## Ho$_4$Ni$_{10}$Ga$_{21}$ in C2/m, No. 12
r2SCAN meta-GGA results
formation energy: -0.5 eV/atom

## Y$_4$Rh$_9$Si$_5$ in R-3m, No. 166
r2SCAN meta-GGA results
mean Bader charge (Y): 1.73 e
mean Bader charge (Rh): -1.06 e
mean Bader charge (Si): 0.53 e

## Ta$_2$PdGa$_3$ in P6$_3$/mmc, No. 194
r2SCAN meta-GGA results
field gradient Vzz (Ta): -8.61 ×10²¹ V/m²
field gradient's asymmetry (Ta): 0.00
quadrupole coupling size (Ta): 660 MHz
highest NQR line (Ta): 141 MHz
field gradient Vzz (Pd): 4.82 ×10²¹ V/m²
field gradient's asymmetry (Pd): 0.00

## Gd$_2$ReO$_5$ in P4/n, No. 85
r2SCAN meta-GGA results
rms displacement along one axis at 298 K (Gd): 0.068 Å
rms displacement along one axis at 298 K (Re): 0.059 Å
rms displacement along one axis at 298 K (O): 0.081 Å

## CaLaAgTe$_3$ in P2$_1$/m, No. 11, N$_{Te}$ defect, site 2e at 0.58 0.25 0.34, in the growth that favours it most
r2SCAN+rVV10 with HSE06 band edges results
remark: further charges may be stable
formation energy with Fermi level at valence band top (charge +1): 3.52 eV
formation energy with Fermi level at valence band top (charge -1): 3.73 eV

## amorphous Hf$_{18.18}$Si$_{18.18}$N$_{18.18}$O$_{45.45}$ (at.%), Cu$_{i}$ defect, mean over sites
HSE06 hybrid DFT results
remark: this method failed its lab check in oxides; a learned potential made the glass
effective correlation energy U (charge +1): 2.37 eV
effective correlation energy U (charge 0): -0.19 eV

## Ca$_2$CdP$_2$ in Cmc2$_1$, No. 36
r2SCAN meta-GGA results
density: 3.56 g/cm³
energy above competing phases: -49 meV/atom
cohesive energy: 3.49 eV/atom

## Hf$_3$GeC$_2$ in P6$_3$/mmc, No. 194, (20-21) surface
r2SCAN meta-GGA results
surface energy: 2.2 J/m2

## Mg$_4$Au$_5$Al in P4/mmm, No. 123, neutral B$_{i}$ defect, 40-atom cell, from the pure elements
DFT (PBEsol) results
remark: doubtful
formation energy: 2.3 eV

## Sc$_3$AlH in Pm-3m, No. 221, (110) surface
r2SCAN meta-GGA results
work function: 2.9 eV

## Ca2Ga2Si in C2/m
r2SCAN meta-GGA results
interband ε2 (3 eV): 12
interband ε2 (5 eV): 6.7

## Ca2CdSe2F2 in P-4m2
PET-MAD-S 1.6 (machine-learned potential) results
shear modulus (Hill average): 29.40 GPa
Young's modulus (Hill average): 75.64 GPa
elastic constant C11: 117.5 GPa
elastic constant C12: 20.64 GPa
elastic constant C13: 39.46 GPa
elastic constant C33: 97.47 GPa

## Tl$_2$AlF$_5$ in Cmcm, No. 63
r2SCAN meta-GGA results
energy above hull: 12 meV/atom
cohesive energy: 4.44 eV/atom
density: 6.06 g/cm³
formation energy with spin-orbit coupling: -2.870 eV/atom

## TiNbZn$_2$ in P4/mmm, No. 123
r2SCAN meta-GGA results
colour CIELAB (L*): 76
colour CIELAB (a*): 0.00
colour CIELAB (b*): -1
colour CIELAB (C*): 1

## Ba$_2$Pb$_4$HfO$_8$ in I4/mmm, No. 139, at 9 GPa
SevenNet-l3i5 (machine-learned potential) results
volume: 18 Å³/atom

## Fm-3m ZrN(100) on Pn-3m SiC2N4(100)
r2SCAN+rVV10 with HSE06 band edges results
remark: this method failed a lab check: a barrier's change between two metals on one substrate
electron barrier: 3.60 eV
hole barrier: 1.96 eV

## Rh$_2$BiSb in P-6m2, No. 187
r2SCAN meta-GGA results
states at the Fermi level: 0.52 per eV per atom

## Zr$_5$Si$_4$ in P6$_3$/mcm, No. 193
r2SCAN meta-GGA results
mean interband ε2 from 800 to 2500 nm: 28

## BaMgGe in P6$_3$/mmc, No. 194
r2SCAN meta-GGA results
r2SCAN gap without the coupling: 0.16 eV

## Nb$_2$O$_2$(SO$_4$)$_3$ in Pna2$_1$, No. 33, Nb$_{i}$ defect
HSE06 hybrid DFT results
transition level above valence band (+5/+4): 1.52 eV
transition level below conduction band (+5/+4): 3.23 eV
transition level above valence band (+4/+3): 2.24 eV
transition level below conduction band (+4/+3): 2.51 eV
transition level above valence band (+3/+2): 2.56 eV
transition level below conduction band (+3/+2): 2.19 eV

## CdTe (cadmium telluride) in P4$_2$/mnm, No. 136, +2.25% shear strain between [001] and [110]
GLLB-SC results
hole mass (harmonic mean over directions): 0.251 m_e
observed: unstrained CdTe (F-43m): hole mass 0.72 m_e

## 1T-tin diselenide in P-3m1, No. 164, +1% uniaxial strain along [0001]
r2SCAN+D3(BJ) results
remark: doubtful: two programs disagree under rev-vdW-DF2
lattice constant c: 6.284 Å
observed: unstrained SnSe2 (CdI2 type (C6), P-3m1): c = 6.137 Å

## Ag$_2$AlF$_5$ in Immm, No. 71
r2SCAN meta-GGA results
electron Frohlich coupling: 3.29
electron polaron binding: 148 meV
electron polaron mass: 1.2 m_e
hole Frohlich coupling: 10.4
mean longitudinal polar phonon: 43 meV

## Fe$_3$CoMn$_2$ in C2/m, No. 12, +0.8% biaxial strain in the (001) plane
PBEsol+DMFT results
largest lasting moment of a d shell in the paramagnet: 0.975 μB
largest instantaneous moment of a d shell: 2.290 μB
mass enhancement of the quasiparticles: 2.061

## Ca2MgIn6, (10-10) film, about 11 Å thick (on the ordered crystal's own axes), with Ga for the outermost In
optB88-vdW results
work function: 3.5 eV

## paraelectric antimony sulfoiodide
rVV10 results
isotropic shear modulus: 9.79 GPa
isotropic Young's modulus: 25.6 GPa
isotropic Poisson's ratio: 0.307
elastic constant C11: 33.1 GPa
elastic constant C12: 11.7 GPa
elastic constant C13: 12.3 GPa

## C11b Ti$_2$Pd, Y$_{Ti}$ defect, 1 in 18
r2SCAN+SOC results
density of states within about 0.4 eV of the Fermi level: 0.728 states/eV per atom

## La3O3S in R-3
r2SCAN meta-GGA results
vibrational free energy (50 K): 43 meV/atom
vibrational free energy (100 K): 40 meV/atom
vibrational free energy (200 K): 26 meV/atom
vibrational free energy (298 K): 2 meV/atom
vibrational free energy (600 K): -112 meV/atom
vibrational free energy (1000 K): -322 meV/atom

## LaSbO$_3$ in R3m, No. 160
r2SCAN meta-GGA results
computed least direct gap slope with log volume: 2.39 eV
hydrostatic bulk modulus: 31.9 GPa

## SrCuPS4 in I-4
r2SCAN and r2SCAN+rVV10 results
static dielectric constant: 10

## Sr$_2$Pt$_2$In$_3$Sn in Cm, No. 8
r2SCAN meta-GGA results
shear modulus: 31.9 GPa
Young's modulus: 81.3 GPa
Poisson ratio: 0.27
density: 8.66 g/cm³
hydrostatic bulk modulus: 56.8 GPa
universal anisotropy index: 0.77

## PtTeO$_3$ in P2$_1$/m, No. 11
vdW-DF-cx results
volume: 15 Å³/atom